Calculated properties

When Y$_2$CSe (R$\bar{3}$m) is calculated with r2SCAN+rVV10, the cell volume (hexagonal axes, Z = 3) is 240.2 Å³ and the volume per atom is 20.02 Å³.
When V$_2$PtNi$_3$ (P4/mmm) is calculated with HSE06 hybrid DFT, the cell volume is 72.38 Å³, the number of atoms in the cell is 6 and the volume per atom is 12.06 Å³.
When YbIn3 (Pm-3m) is calculated with r2SCAN+D4, the cell volume (Z = 1) is 96.36 Å³.
We ran r2SCAN+rVV10 on TlBiCd3Te5 (R3m) and found that its cell volume (hexagonal axes, Z = 3) is 1052 Å³.
When NiPt6Si (Fm-3m) is calculated with r2SCAN meta-GGA, the cell volume is 462.4 Å³ and the number of formula units Z is 4.
We ran r2SCAN+SOC on niobium trialuminide (NbAl$_3$) (P4/mmm) and found that its cell volume is 65.82 Å³ and its number of atoms in the cell is 4.
We ran CHGNet 0.3.0 (machine-learned potential) on BaMn$_2$O$_3$ (Cmmm) (remark: doubtful: it relaxed to a cell whose proportions differ from the given one's by over 8%) and found that its cell volume (12 atoms) is 203.7 Å³.
When Cr$_{23}$C$_6$ (Fm$\bar{3}$m) is calculated with AM05, the cell volume (Z = 4) is 1131 Å³ and the volume per atom is 9.750 Å³.
We ran r2SCAN meta-GGA on LaCuZnIn (F$\bar{4}$3m) and found that its cell volume is 334.2 Å³ and its number of formula units Z is 4.
We ran HSE06 hybrid DFT on PtNiAuGa (P4mm) and found that its cell volume (Z = 1) is 56.75 Å³.
When hexagonal WO3 (P6/mmm) is calculated with DFT (PBE), the cell volume is 184.8 Å³ and the number of formula units Z is 3.
We ran PET-OMAD-S (machine-learned potential) on AuCu3-type lanthanum tristannide and found that its cell volume (Z = 1) is 106.4 Å³.
When Cs$_2$Be$_2$O$_3$ (P2$_1$/c) is calculated with r2SCAN+rVV10, the cell volume (14 atoms) is 279.2 Å³ and the volume per atom is 19.94 Å³.
We ran DFT (PBEsol) on RbAgInCl$_6$ (C2) and found that its cell volume (18 atoms) is 550.7 Å³.
We ran rev-vdW-DF2 on Ta$_2$AlSe$_2$ (R$\bar{3}$m) and found that its cell volume (hexagonal axes, 15 atoms) is 295.5 Å³.
We ran DFT (PBEsol) on CaCu5-type YCu$_5$ (P6/mmm) and found that its cell volume (Z = 1) is 85.96 Å³ and its volume per atom is 14.33 Å³.